DFT results

Task: estimate the r2SCAN result for Mo2CuBe3 (Cmcm).
Answer: crystal density 7.17 g/cm3, energy above the lowest-energy combination of other phases 21 meV per atom, cohesive energy 4.66 eV per atom and DOS at the Fermi level 0.30 per eV per atom

Task: estimate the r2SCAN+U result for Sr3Fe2O5Cl2 (I4/mmm).
Answer: crystal density 4.67 g/cm3 and energy above the lowest-energy combination of other phases -18 meV per atom

Q: What does r2SCAN give for Y2WO6 (I-42m)?
A: The crystal density is 6.51 g/cm3 and the cohesive energy is 6.98 eV per atom.
In experiments on Y2WO6 (P21/m), the density is 6630 kg/m³.

Task: estimate the r2SCAN+rVV10 result for NiSi2 (Fm-3m).
Answer: crystal density 4.91 g/cm3, energy above the lowest-energy combination of other phases -34 meV per atom, cohesive energy 5.21 eV per atom and DOS at the Fermi level 0.27 per eV per atom
Experiment gives it a density of 4.93 g/cm³.